{"formula": "HgZn6O7", "sg": "C2/m", "xc": "LDA", "unit cell volume [Å³]": 277.1, "number of atoms in the cell": 28, "volume per atom [Å³]": 9.896}
{"formula": "Ag4Pd4Ge", "sg": "I4/mmm", "xc": "rev-vdW-DF2", "unit cell volume (18 atoms) [Å³]": 287.0}
{"formula": "TiOs2Ga2", "sg": "I4/mmm", "xc": "r2SCAN", "unit cell volume (10 atoms) [Å³]": 142.4}
{"formula": "tetragonal NbRu", "xc": "r2SCAN", "unit cell volume [Å³]": 31.62, "number of atoms in the cell": 2}
{"formula": "InSbCl3I3", "sg": "P3", "xc": "MACE-MPA-0+D3(BJ) (machine-learned potential)", "unit cell volume (8 atoms) [Å³]": 296.2}
{"formula": "Cs2Rb2RuO4", "sg": "C2/m", "xc": "r2SCAN", "unit cell volume (18 atoms) [Å³]": 409.5}
{"formula": "CdZn4SSe4", "sg": "I-4m2", "xc": "r2SCAN", "unit cell volume [Å³]": 463.4, "number of formula units Z": 2}
{"formula": "Au2Zn3", "sg": "Fdd2", "xc": "MACE-MPA-0 (machine-learned potential)", "unit cell volume (40 atoms) [Å³]": 635.6}